Crystal; Symmetry; System; Theory; Average volume per atom [A^3/atom]
tetragonal In₂NZr₆; P4/mmm; [110] axis strained uniaxially by -0.5%; PET-OMat-S (machine-learned potential); 20.2
KLiTiI6; P312; -; r²SCAN+rVV10; 38.4
La2ZrAg; P4/mmm; -; r²SCAN; 28.7
monoclinic CaCo₂Cu₄O₁₄Sr₄Y; C2/m; -; r²SCAN+U; 12.8